rev-vdW-DF2 run on MoSeTe (space group P6₃mc) finished: unit cell volume (6 atoms) = 136.6 Å³, volume per atom = 22.76 Å³
GGA-PBE run on K5RbS6 (space group Amm2) finished: unit cell volume (24 atoms) = 772.8 Å³
Stillinger-Weber (force field) run on CdHg₄S₅ (space group R3m) finished: unit cell volume (hexagonal axes) = 752.1 Å³, number of formula units Z = 3, volume per atom = 25.07 Å³
SevenNet-0 (machine-learned potential) run on BaSr₂LaRuZnO₈ (space group Amm2) finished: unit cell volume = 413.2 Å³, number of formula units Z = 2
r²SCAN+D3 run on corundum-type dititanium trioxide finished: unit cell volume (hexagonal axes) = 306.3 Å³, number of atoms in the cell = 30, volume per atom = 10.21 Å³
GGA-PBEsol run on Al₃P₂Sb (space group I-4m2) finished: unit cell volume (Z = 2) = 276.4 Å³
MS-PBEl run on ZrS2 (space group Fm-3m) finished: unit cell volume (12 atoms) = 247.3 Å³
PET-MAD-S 1.6 (machine-learned potential) run on TiHfO₄ (space group F-43m) finished: unit cell volume = 645.6 Å³, number of formula units Z = 4
PET-OMAD-S (machine-learned potential) run on TiNbCN (space group P3m1) finished: unit cell volume (Z = 1) = 40.67 Å³
OFR2 run on TiAgAl₂ (space group P4/mmm) finished: unit cell volume = 63.43 Å³, number of atoms in the cell = 4
r²SCAN+rVV10 run on TlFe₂S₂ (space group Cmmm) finished: unit cell volume (Z = 4) = 383.2 Å³
DFT-LDA run on MgYAgCu (space group F-43m) finished: unit cell volume (Z = 4) = 293.5 Å³
GGA-PBEsol run on Fr2MoCuI6 (space group Fm-3m) (remark: not the ground state) finished: unit cell volume (Z = 4) = 1432 Å³
RPBE run on ZnB₁₂O₁₄(OH)₁₀ (space group P2₁/c) finished: unit cell volume = 925.0 Å³, number of atoms in the cell = 94
r2SCAN meta-GGA run on SrPbLa₂Ni₂Ru₂O₁₂ (space group P-1) finished: unit cell volume = 486.0 Å³, number of formula units Z = 2
HSE06 hybrid DFT run on Fr₃Ag₃Sb₂ (space group R-3m) finished: unit cell volume (hexagonal axes) = 967.0 Å³, number of atoms in the cell = 24